Computed values

Compound & Symmetry & System & Functional & Result \\
\hline
Ge$_2$SbS$_3$(10$\bar{1}$) slab & P2$_1$/m, monoclinic & top layer S, then 2 S & r2SCAN+rVV10 & surface energy 0.21 J/m² \\
ordered In$_{0.125}$Al$_{0.875}$N & Cm, monoclinic & N$_\text{In}$ defect, host decomposition products as atomic reservoirs & r2SCAN with HSE06 band edges & formation energy with Fermi level in mid gap 6.63 eV \\
P-1 Nb2Se9(001) on I-42d MgGeAs2(001) & - & - & r2SCAN+rVV10 with HSE06 band edges & valence offset (film less substrate) 0.01 eV; conduction offset (film less substrate) -0.01 eV \\
Nb3MoIr4 & Pmmm & - & DFT-r2SCAN & colour CIELAB (L*) 80; colour CIELAB (a*) -1; colour CIELAB (b*) -3; colour CIELAB (C*) 3 \\
LaYAgZn & F$\bar{4}$3m, cubic & - & DFT-r2SCAN & permittivity at 633 nm (ε1) -3.1; permittivity at 633 nm (ε2) 12 \\
Sc$_5$S$_6$ & C2/m, monoclinic & Mo$_\text{Sc}$ defect (site 3 of 3), 1/15 substitution & GAM & density of states within about 0.4 eV of the Fermi level 0.458 states/eV per atom \\
HfGe$_2$O$_6$ & C2/c, monoclinic & - & DFT-r2SCAN & computed least direct gap 4.78 eV; computed band gap with spin-orbit coupling 4.75 eV \\
Tl$_2$CaMgBr$_6$ & R$\bar{3}$, rhombohedral & - & r2SCAN+rVV10 & quadrupole coupling size (Br) 80.1 MHz; highest NQR line (Br) 40.1 MHz \\